Q: What does r²SCAN+rVV10 give for Pnma PdGe (111) deposited on I4̄2d AgAlSe₂ (110)?
A: The shortest distance across is 2.57 Å and the interface dipole is -0.492 eV.

Q: What does r²SCAN+rVV10 give for I4/mmm Pt₂Si (101) deposited on Pna2₁ BeSiN₂ (010)?
A: The shortest distance across is 1.78 Å and the interface dipole is -0.05 eV.

Q: What does r²SCAN+rVV10 give for Pm3̄m Ti₃InN (110) deposited on P6₃/mmc MoS₂ (0001)?
A: The shortest distance across is 2.32 Å and the interface dipole is -1.50 eV.

Q: What does r²SCAN+rVV10 give for P4/nmm TaMoN (001) deposited on Fm3̄m PbTe (100)?
A: The shortest distance across is 2.97 Å and the interface dipole is -0.901 eV.